Computed values

r2SCAN predicts that In_V in Ba2VS4 [I4/mmm, #139] (site fraction 1/5) has a substitutional energy of 1.6 eV.